rigid-ion Morse (force field) run on BaCaZr2O6 (space group Amm2) finished: cell volume (20 atoms) = 288.9 Å³
GGA-PBEsol run on orthorhombic Cu2SnSeS2 (space group Imm2, no. 44) finished: cell volume = 246.1 Å³, number of formula units Z = 2
MACE-MPA-0 (machine-learned potential) run on In2NP (space group P-4m2) finished: cell volume (Z = 1) = 81.82 Å³
PET-MAD-S 1.6 (machine-learned potential) run on ScIn2AlN4 (space group Amm2) finished: cell volume = 223.1 Å³, number of formula units Z = 2, volume per atom = 13.94 Å³